Calculated properties

According to r²SCAN, Zn2Mg2SeTe3 in R3m (-2% uniaxial strain along [11-20]) has a lowest optical phonon at the zone centre (negative if imaginary) of 30.95 cm⁻¹.